DFT results

orthorhombic Ta$_5$B$_6$(010)/tetragonal NbAs(101) was studied in r2SCAN+rVV10, where its shortest interatomic distance across the interface equals 1.96 angstrom.
Ca2AlSbO6 (space group P21/c) was studied in r2SCAN, where its electronic dielectric constant equals 3.63, its ionic contribution to the dielectric constant equals 11.0, its refractive index n equals 1.90, its birefringence Δn equals 0.011, its reflectance R (hν < E$_g$) equals 0.097 and its high-frequency polarizability α$_∞$ equals 12.3 Å³ per formula unit.
S$_{Cd}$ in CdZn$_3$S$_4$ (cadmium zinc sulfide) (space group #215) was studied in r2SCAN with HSE06 band edges, where its no. of unpaired electrons for defect charge +2 equals 0.00, its no. of unpaired electrons for defect charge +1 equals 1, its no. of unpaired electrons for defect charge 0 equals 0.00, its no. of unpaired electrons for defect charge -1 equals 1 and its no. of unpaired electrons for defect charge -2 equals 0.00.
Within PBE+D3, perovskite yttrium orthoferrite is found to have a formation energy per atom of -2.49 eV atom⁻¹.
Within r2SCAN, Y$_5$Hf$_3$N$_8$ (yttrium hafnium nitride) (space group #166) is found to have a worst-axis ρ$_{0λ}$ of 14.3 ×10⁻¹⁶ Ω m².
SrZnNBr (space group R-3m) was studied in r2SCAN+D3(BJ), where its effective mass of electrons equals 0.20 m0.
Within r2SCAN, As1 In3 S3 (space group #8) is found to have a lowest q = 0 optical phonon frequency ν$_{opt}$ (minus sign if imaginary) of 34.28 cm-1.
Within r2SCAN+rVV10, cubic GaP(110)/cubic NbRuSb(110) is found to have an ideal work of separation (W$_{sep}$) of 1.88 J m⁻², a shortest interatomic distance across the interface of 2.38 angstrom and a potential step due to the interface dipole of 0.90 eV.
Ti$_6$PtAu intermetallic (space group #200) was studied in r2SCAN, where its average volume of titanium atoms by Bader partitioning equals 12.3 Å3, its average volume of platinum atoms by Bader partitioning equals 28.0 Å3 and its average volume of gold atoms by Bader partitioning equals 27.4 Å3.
The (111) surface plane of Sr$_2$Rh$_5$B$_4$ (strontium rhodium boride) (space group #69) (terminated by Rh over Sr and, on the other side, terminated by Sr over B) was studied in r2SCAN, where its surface energy averaged over both terminations equals 1.72 J m⁻² and its mean direction-averaged surface stress (tensile positive) equals 1.5 N/m.
Sc$_3$CoC$_4$ on an InAlAs$_2$(110) substrate was studied in r2SCAN, where its interfacial energy per unit area (γ$_{int}$) equals 0.33 J m⁻².
Within r2SCAN+rVV10, NOF (space group P212121) is found to have an E above hull of 0.0 meV per atom, an atomization energy per atom of 3.35 eV atom⁻¹ and a volumetric mass density of 2.03 g/cm³. When NOF (solid) is measured, the density is 1.719 g/cm³.
Within r2SCAN+U, Fr$_3$CoF$_7$ (francium cobalt fluoride) (space group #55) is found to have a Co-site μ$_{spin}$ magnitude (incl. SOC) of 0.92 Bohr magnetons and a total spin mag. moment incl. SO coupling of 1.00 μB per formula unit.
In2Ga2GeO8 (space group C2/m) (-2% biaxial strain in the (001) plane) was studied in PBEsol, where its effective mass of electrons equals 0.24 m0.
HfTiTe4 (space group P2/m) was studied in r2SCAN+D3(BJ), where its V/N equals 28.9 Å³ per atom.
Within r2SCAN+rVV10, Ca2N (space group R-3m) is found to have an exfoliation energy normalised by in-plane area of 77.0 meV/Å^2, a per-atom exfoliation energy of 285 meV per atom, a monolayer density of states at the Fermi level of 0.49 per eV per atom, a work function W of the 2D sheet of 3.77 eV and a geometric thickness of one layer (without vdW radii) of 2.50 angstrom.